r2SCAN+rVV10 predicts that monoclinic SrIn2NpCl8 (space group P2/m, #10) has an energy above the convex hull of 122 meV atom⁻¹, an E_coh per atom of 3.84 eV atom⁻¹, an electronic density of states at the Fermi level N(E_F) of 0.32 per eV per atom, a Sommerfeld parameter γ from the bare DOS at E_F of 9.1 mJ/(mol K²), a crystal density of 4.25 g/cc and a formation energy per atom including spin-orbit coupling of -1.938 eV atom⁻¹. r2SCAN gives Y2Al3Ge (space group Pmm2) an energy above the convex hull of 54 meV atom⁻¹, an E_coh per atom of 4.41 eV atom⁻¹, an electronic density of states at the Fermi level N(E_F) of 0.35 per eV per atom, a Sommerfeld parameter γ from the bare DOS at E_F of 4.98 mJ/(mol K²) and a crystal density of 4.28 g/cc. PBEsol+DMFT gives tetragonal SrNi2Ge2 (space group I4/mmm, #139) a Sommerfeld parameter γ of 8.520 mJ/(mol K²). r2SCAN predicts that antiperovskite Ca3BiN (space group Pm-3m, #221) has a vibrational entropy at 50 K of 17.5 J/(mol K), a vibrational entropy at 100 K of 54.0 J/(mol K), a vibrational entropy at 200 K of 115.5 J/(mol K), a vibrational entropy at 298 K of 159.0 J/(mol K), a vibrational entropy at 600 K of 242.0 J/(mol K) and a vibrational entropy at 1000 K of 304.5 J/(mol K). r2SCAN gives orthorhombic Sc3HfAs4 (space group Cmmm, #65) an energy above the convex hull of 0.0 meV atom⁻¹, an E_coh per atom of 5.24 eV atom⁻¹, an electronic density of states at the Fermi level N(E_F) of 0.22 per eV per atom, a Sommerfeld parameter γ from the bare DOS at E_F of 4.16 mJ/(mol K²), a crystal density of 6.30 g/cc and a formation energy per atom including spin-orbit coupling of -1.502 eV atom⁻¹. r2SCAN+rVV10 predicts that orthorhombic La2PS (space group Pmmn, #59) has an energy above the convex hull of 0.0 meV atom⁻¹, an E_coh per atom of 5.97 eV atom⁻¹, an electronic density of states at the Fermi level N(E_F) of 0.36 per eV per atom, a Sommerfeld parameter γ from the bare DOS at E_F of 3.36 mJ/(mol K²) and a crystal density of 5.35 g/cc. r2SCAN predicts that Mg–Ga–Zn glass (70 at.% Mg, 20 at.% Ga and 10 at.% Zn) (remark: a learned potential made the glass) has a density of states N(E_F) of 0.34 per eV per atom and a γ_band of 0.95 ×10⁻⁴ k_B/K per atom. r2SCAN predicts that NaCl-type MgSe has an isochoric molar heat capacity at 50 K of 13.2 J/(mol K), an isochoric molar heat capacity at 100 K of 31.6 J/(mol K), an isochoric molar heat capacity at 200 K of 43.8 J/(mol K), an isochoric molar heat capacity at 298 K of 47.0 J/(mol K), an isochoric molar heat capacity at 600 K of 49.2 J/(mol K) and an isochoric molar heat capacity at 1000 K of 49.6 J/(mol K). As measured, it has a heat capacity of 47.98 J/(mol K) (rock salt, 298 K). PBEsol predicts that monoclinic LaAlO3 (space group P21/m, #11) has a lowest zone-center optical phonon frequency (negative if imaginary) of 98.94 1/cm, an average linear thermal expansion coefficient at room temperature of 6.553 10⁻⁶/K, a mode-averaged Grüneisen parameter at room temperature of 1.035, an isobaric heat capacity C_p at room temperature of 95.00 J/(mol K) and an entropy at 298.15 K of 94.95 J/(mol K). Experiment gives La2Al2O6 (R-3c) a heat capacity of 185.29 J/(mol K) (298 K). Experiment gives LaAlO3 (phase not stated) a linear thermal expansion coefficient of 10 10⁻⁶/K (indicative value). PBEsol+DMFT gives the (010) surface of Ta3Mo (space group P21/m) (6.9 Å film) a Sommerfeld parameter γ of 10.692 mJ/(mol K²). r2SCAN predicts that monoclinic Ba2Ni2Ga (space group C2/c, #15) has an energy above the convex hull of 121 meV atom⁻¹, an E_coh per atom of 3.37 eV atom⁻¹, an electronic density of states at the Fermi level N(E_F) of 0.48 per eV per atom, a Sommerfeld parameter γ from the bare DOS at E_F of 5.65 mJ/(mol K²) and a crystal density of 6.05 g/cc. r2SCAN gives cubic Ba2ZrSnO6 (space group Fm-3m, #225) a vibrational entropy at 50 K of 18 J/(mol K), a vibrational entropy at 100 K of 67 J/(mol K), a vibrational entropy at 200 K of 163 J/(mol K), a vibrational entropy at 298 K of 239 J/(mol K), a vibrational entropy at 600 K of 395 J/(mol K) and a vibrational entropy at 1000 K of 518 J/(mol K). r2SCAN predicts that Y3Ga2Al3 (space group Cmcm) has an energy above the convex hull of 54 meV atom⁻¹, an E_coh per atom of 4.21 eV atom⁻¹, an electronic density of states at the Fermi level N(E_F) of 0.46 per eV per atom, a Sommerfeld parameter γ from the bare DOS at E_F of 8.64 mJ/(mol K²) and a crystal density of 4.69 g/cc. PBEsol+DMFT predicts that rhombohedral Co2Pt2Rh3 (space group R3m, #160) has a Sommerfeld parameter γ of 66.052 mJ/(mol K²). r2SCAN predicts that orthorhombic LaCu5In7 (space group Imm2, #44) has an energy above the convex hull of 55 meV atom⁻¹, an E_coh per atom of 3.26 eV atom⁻¹, an electronic density of states at the Fermi level N(E_F) of 0.29 per eV per atom, a Sommerfeld parameter γ from the bare DOS at E_F of 8.8 mJ/(mol K²) and a crystal density of 8.41 g/cc. r2SCAN predicts that Na2YMnSe4 (space group P2/m) has an energy above the convex hull of 47 meV atom⁻¹, an E_coh per atom of 3.91 eV atom⁻¹, an electronic density of states at the Fermi level N(E_F) of 0.22 per eV per atom, a Sommerfeld parameter γ from the bare DOS at E_F of 4.24 mJ/(mol K²) and a crystal density of 4.44 g/cc.